First-principles data

BaNiSi2 (Cmcm), (110) surface, no spin; r²SCAN; surface energy γ: 0.4 J m-2
SrSnSiS4 (Ama2); a fit to the RPA's screening (on r²SCAN's bands); inverse screening length μ: 1.23 Å⁻¹
ScAcO3 (R-3c); an independent-particle absorption spectrum (r²SCAN, shifted to HSE06's gap); photon energy at α = 1 × 10⁴ cm⁻¹: 6.00 eV; independent-particle electronic dielectric constant: 4.18; polarization anisotropy of the absorption onset: 0.06 eV; absorption coefficient at 589 nm: 0.00 per μm; birefringence at 589 nm: 0.044; calculated absorption onset relative to the band gap: 0.26 eV
La2Mn2O2S3 (I-4m2), start: HSE06; G₀W₀@HSE06; E_g (G0W0/HSE06): 4.19 eV; minimum spin-conserving direct band gap (HSE06+G0W0): 4.23 eV; CBM exchange splitting (G0W0, HSE06 starting point): 0.00 eV; exchange splitting of the valence band maximum from G0W0 on top of HSE06: 0.00 eV
MgCdZn2S4 (P3m1); PBE; m_h* (harmonic average over directions): 0.537 m_e
Al(N3)Cl2 (C2/m); r²SCAN+rVV10; lowest optical phonon frequency: 52 cm-1; highest phonon frequency at Γ with the non-analytical term correction: 2408 cm-1; combined spectral width of the hyperbolic regions: 426 cm-1; ω_min of the polar optical modes: 193 cm-1
BeBrF (Cmc2_1); r²SCAN+rVV10; net spin moment: 0.0 μB/atom
Sr4Cl7F (P-43m); LDA; conduction-band effective mass: 0.43 m_e